Simulation summary

Formula	Space group	Case	Method	Result
GdLa2SbO7	Imma	-	r2SCAN	formation energy relative to the convex hull 4 meV per atom; cohesive energy 6.27 eV atom⁻¹; D_calc 6.80 g/cc; formation energy per atom including spin-orbit coupling -3.151 eV atom⁻¹
Sc2TeSe2	Immm	Te self-interstitial (Te_i)	r²SCAN+rVV10 with HSE06 band edges	zero-phonon line for hole capture in charge state -1 1.17 eV; reorganization energy for hole capture by the q = -1 defect 0.44 eV; average phonon energy for hole capture in charge state -1 18 meV; lower limit of the Huang-Rhys parameter for hole capture at q = -1 23.8; classical hole capture barrier (q = -1) 0.31 eV; PL band maximum ħω_max for radiative capture of a VBM hole in charge state -1 0.73 eV